When Hf3CoRu2 [P4/mmm, no. 123] is calculated with r2SCAN meta-GGA, the absorption of a small sphere in water (400 to 700 nm) is 10 μm²/μm³ and the absorption of a small sphere in water (700 to 1350 nm) is 4.9 μm²/μm³.